Calculations on a (116) slab of HfGa2-type TiAl2 with r2SCAN meta-GGA yield a work function of 4.49 eV.
Calculations on VSn2S5Se (P3m1, trigonal) with r²SCAN+D3(BJ) yield a lowest optical phonon at the zone centre (negative if imaginary) of -138.5 cm⁻¹.
With DD-RSH-CAM, we obtain for interstitial H in high-temperature clinoenstatite (MgSiO3) (C2/c) a transition level above valence band (+1/-1) of 6.44 eV and a transition level below conduction band (+1/-1) of 2.64 eV.
With r2SCAN meta-GGA, we obtain for AgSeO4 (C2/c, monoclinic) a mean on site force constant (Ag) of 187 N/m, a mean on site force constant (Se) of 835 N/m and a mean on site force constant (O) of 247 N/m.
Calculations on a (10-11) slab of Pd2BiTe (P-6m2, hexagonal) with r2SCAN meta-GGA yield a surface energy of 0.65 J/m².
Calculations on Ba2CaCu3F14 (C2/c, monoclinic) with HSE06 hybrid DFT yield a calculated least direct gap of 2.05 eV.
Calculations on SrYPtGa (Amm2) with PET-OMAD-S (machine-learned potential) yield a bulk modulus of 49 GPa.
Calculations on RbIn4I5 (I4/m, tetragonal) with PET-OMAD-S (machine-learned potential) (remark: without LO-TO splitting) yield a highest zone-center phonon frequency of 114 cm⁻¹.